Crystal, Case, Theory, Remark, Only stable charge state [e]
diamond (carbon), P-B pair (P_C–B_C), HSE, shallow levels aren't counted, 0